| Crystal | Symmetry | Case | Method | Remark | Result |
|---|---|---|---|---|---|
| rhombohedral La1 Ru3 Si7 | R-3c, no. 167 | - | r2SCAN | - | mean interband ε2 from 800 to 2500 nm 26 |
| Magnéli phase V9O17 | - | - | r2SCAN | - | energy of formation -2.65 eV/atom |
| AgAuTeSe3 | P21/m | Cl on Se's site, site 2e at 0.4 0.25 0.35 | HSE06 | further charges may be stable | transition level above valence band (+1/0) 0.20 eV; transition level below conduction band (+1/0) 0.02 eV |
| orthorhombic Ag1 Au1 La4 N1 | Cmcm, no. 63 | - | r2SCAN | - | plasma frequency 2.69 eV; rms Fermi velocity 2.92 ×10⁵ m/s; resistivity times mean free path 22.4 ×10⁻¹⁶ Ω m²; lowest plasma frequency 1.58 eV; highest plasma frequency 3.14 eV; resistivity times mean free path along best axis 17.1 ×10⁻¹⁶ Ω m² |
| orthorhombic Cs1 Ga1 P1 | Immm, no. 71 | silicon-on-phosphorus substitution, sublattice concentration 1/10 | HSE06 | - | density of states within about 0.4 eV of the Fermi level 0.169 states/eV per atom |
| orthorhombic O4 Sb1 Ta1 | Cmc21, no. 36 | - | r2SCAN | - | nearest neighbours (Ta–O) 1.86 Å; nearest neighbours (Sb–O) 1.98 Å |
| orthorhombic Ir1 Sr1 | Cmcm, no. 63 | - | r2SCAN | - | nearest neighbours (Ir–Ir) 2.39 Å; nearest neighbours (Sr–Ir) 3.06 Å |
| tetragonal La3 Sn1 Zn2 | P4/mmm, no. 123 | - | HSE06 | - | density of states within about 0.2 eV of the Fermi level 0.696 states/eV per atom |